Mg₂IrPd in #123 / r2SCAN / energy above the hull (EAH): 17 meV/atom / atomization energy per atom: 4.21 eV/atom / DOS(E_F): 0.28 per eV per atom / γ_band: 2.64 mJ/(mol K²) / ρ: 9.51 g/cc / ΔH_f (incl. SOC): -0.531 eV/atom